{"compound": "tetradymite-type Sb2Te2Se", "space_group": "R-3m", "method": "revPBE+D3", "volume of the unit cell (hexagonal axes, Z = 3) [Å³]": 433.8}
{"compound": "Fe2CoNi3", "space_group": "Cmmm", "method": "DFT (r2SCAN)", "conventional cell volume (12 atoms) [Å³]": 132.1, "volume per atom [Å³]": 11.01}
{"compound": "Ni3In2Ge", "space_group": "P6/mmm", "method": "hybrid DFT (HSE06)", "unit cell volume (Z = 1) [Å³]": 96.04}
{"compound": "Sc6Co2Cu", "space_group": "Immm", "method": "DFT (r2SCAN)", "cell volume V (Z = 4) [Å³]": 685.1}
{"compound": "WMoS2Se2", "space_group": "P3m1", "method": "GFN1-xTB (tight binding)", "cell volume [Å³]": 109.9, "number of formula units Z": 1}
{"compound": "Ag3GaO3", "space_group": "R32", "method": "WC", "unit cell volume (hexagonal axes, Z = 3) [Å³]": 302.5}
{"compound": "Ti5N4", "space_group": "C2/c", "method": "DFT (r2SCAN)", "unit cell volume (36 atoms) [Å³]": 377.3, "volume per atom [Å³]": 10.48}
{"compound": "SrBi2HfS4O2", "space_group": "P1", "method": "MACE-MPA-0 (machine-learned potential)", "unit-cell volume (Z = 1) [Å³]": 242.5}
{"compound": "ordered Mg0.75Hg0.25Te", "space_group": "P-43m", "method": "DFT (r2SCAN)", "cell volume (8 atoms) [Å³]": 273.2}
{"compound": "Cs2MoI3Br3", "space_group": "P-3m1", "method": "DFT (r2SCAN)", "unit-cell volume [Å³]": 709.1, "number of formula units Z": 2, "volume per atom [Å³]": 39.40}
{"compound": "CaSnTeO6", "space_group": "P312", "method": "DFT-PBEsol", "cell volume (Z = 1) [Å³]": 121.4}
{"compound": "La8Ga6AlTl", "space_group": "Fmm2", "method": "DFT-PBEsol", "unit cell volume (64 atoms) [Å³]": 1754}
{"compound": "HfTiGeSi3", "space_group": "C2", "method": "DFT (r2SCAN)", "cell volume V [Å³]": 185.7, "number of formula units Z": 2}
{"compound": "ordered Na0.5Cs0.5TaS2", "space_group": "P-3m1", "method": "DFT (r2SCAN)", "unit-cell volume (8 atoms) [Å³]": 159.9}
{"compound": "Cs3W2Mo4As6", "space_group": "I4/mmm", "method": "DFT (r2SCAN)", "unit cell volume [Å³]": 732.3, "number of atoms in the cell": 30, "volume per atom [Å³]": 24.41}
{"compound": "BaAu(HF2)F4", "space_group": "P-1", "method": "DFT (r2SCAN)", "volume of the unit cell [Å³]": 134.9, "number of atoms in the cell": 9, "volume per atom [Å³]": 14.99}
{"compound": "Sr2ZnNP", "space_group": "P21/m", "method": "DFT-PBEsol", "unit cell volume [Å³]": 211.8, "number of formula units Z": 2, "volume per atom [Å³]": 21.18}
{"compound": "cubic RbMgF3", "method": "DFT-PBEsol", "cell volume [Å³]": 67.00, "number of formula units Z": 1}
{"compound": "ZrTe", "space_group": "I41md", "method": "SCAN+rVV10", "unit cell volume [Å³]": 191.0, "number of formula units Z": 4}
{"compound": "Cs4SnS4", "space_group": "P-43m", "method": "DFT-PBE", "cell volume V [Å³]": 361.3, "number of formula units Z": 1}
{"compound": "GaIn2BAs4", "space_group": "P3m1", "method": "PET-OMAD-S (machine-learned potential)", "cell volume V [Å³]": 184.6, "number of formula units Z": 1}
{"compound": "cubic ZrN", "method": "RPBE", "unit cell volume (Z = 4) [Å³]": 98.20, "volume per atom [Å³]": 12.28}
{"compound": "B2 CsCl", "method": "MS2", "conventional cell volume (2 atoms) [Å³]": 71.23}
{"compound": "Au2AgZn", "space_group": "P4/mmm", "method": "BLYP", "unit-cell volume (Z = 1) [Å³]": 72.82, "volume per atom [Å³]": 18.21}
{"compound": "BiAuS2", "space_group": "C2/c", "method": "DFT (r2SCAN)", "unit-cell volume [Å³]": 891.2, "number of formula units Z": 8}
{"compound": "YRhAg", "space_group": "P63/mmc", "method": "DFT (r2SCAN)", "cell volume V (6 atoms) [Å³]": 115.9}
{"compound": "BaYMg6", "space_group": "P-6m2", "method": "DFT (r2SCAN)", "volume of the unit cell [Å³]": 226.3, "number of formula units Z": 1, "volume per atom [Å³]": 28.29}
{"compound": "CeHoZn2As2O2", "space_group": "P4mm", "method": "DFT (r2SCAN)", "unit cell volume (8 atoms) [Å³]": 141.4, "volume per atom [Å³]": 17.67}
{"compound": "Ru3Rh", "space_group": "Pmm2", "method": "DFT-PBEsol", "cell volume V (4 atoms) [Å³]": 53.41}
{"compound": "ZnCrF6", "space_group": "R-3", "method": "r2SCAN+U", "unit-cell volume (hexagonal axes, Z = 3) [Å³]": 286.6}
{"compound": "MgScGaO4", "space_group": "P2/m", "method": "hybrid DFT (HSE06)", "cell volume (14 atoms) [Å³]": 156.9}
{"compound": "Al2B4As5P", "space_group": "Cm", "method": "PET-OMat-S (machine-learned potential)", "unit cell volume (24 atoms) [Å³]": 395.5}